Computed values

| formula | symmetry | theory | result |
|---|---|---|---|
| Y-Pd-Al compound Y$_{2}$PdAl | Amm2, orthorhombic | PBEsol | unit cell volume 182.3 Å³; number of formula units Z 2 |
| B2 K1 Na1 O10 Te2 | Pna2$_{1}$, orthorhombic | r²SCAN | volume of the unit cell (64 atoms) 753.3 Å³ |